Calculations on cubic Ag (100) with a cubic MgAl2O4 (100) overlayer with r2SCAN+rVV10 (remark: an idealized interface; this method failed its lab check) yield a clamped-ion inverse interface capacitance of 0.5 m²/F and an interface contribution to EOT (frozen ions) of 0.2 Å. Calculations on cubic FeCo (110) with a tetragonal LaOF (100) overlayer with r2SCAN+rVV10 (remark: an idealized interface; this method failed its lab check) yield a clamped-ion inverse interface capacitance of -0.4 m²/F and an interface contribution to EOT (frozen ions) of -0.1 Å.